Simulation summary

an YAg₂Zn₃(0001) slab (P6/mmm) was studied in r2SCAN, where its adsorption energy of whole CH4 in r2SCAN equals -0.09 eV.